Calculated properties

compound  symmetry  system  theory  calculated band gap [eV]  measured
Ba2Br6Ca  R-3m, rhombohedral  -  DFT (LDA)  3.7  -
Co3Bi  Pmna  -  r2SCAN+rVV10  0.0  -
CaF4Mg  P21/c, monoclinic  -  GW (G₀W₀@r2SCAN)  12.2  -
Be2SSe  Imma, orthorhombic  -  DFT-r2SCAN  3.6  -
GeMg3Sc2  Pm, monoclinic  -  HISS  0.0  -
Hf6NiSe2  P-62m  (10-10) surface, 19.0 Å film  DFT-HSE06  0.0  -
Ce3Al4Si6  P-3m1  -  DFT-r2SCAN  0.0  -
GeS4Sb2  R-3m, rhombohedral  -  G0W0 with spin-orbit coupling  0.7  -
InPd5Sn  P4/mmm, tetragonal  -  DFT-r2SCAN  0.0  -
LiCuS  Cmcm  -  DFT-HSE06  2.0  LiCuS (phase not stated): optical gap 2.5 eV (forbidden direct transition assumed, sputtered film, optical transmission and reflection)
CSe2  Pna21  -  DFT-HSE06  3.0  -
In2Al2As3Sb  R3m  +3% uniaxial strain along [1-100], other dimensions held  DFT-HSE06  0.0  -